Calculated properties

Crystal, Symmetry, Functional, Unit cell volume [Å³], Number of formula units Z
Hg2ZnTe3, I-4m2, Stillinger-Weber (force field), 381.7, 2